CaNiCo2O6 [C2/m], temperature: 300 / Boltzmann equation in the hybrid HSE06 / directionally averaged HSE06 κ_L at 300 K: 35.4 W/(m K) / HSE06 Boltzmann-transport lattice thermal conductivity κ_l along the poorest-conducting direction at 300 K: 8.37 W/(m K) / lattice thermal conductivity anisotropy ratio κ_max/κ_min at 300 K (BTE, HSE06): 6.30 / mean relative phonon linewidth at 300 K (BTE, HSE06): 0.50 % / proportion of lattice thermal conductivity due to interband phonon tunnelling at 300 K (Boltzmann transport, HSE06): 1.00 %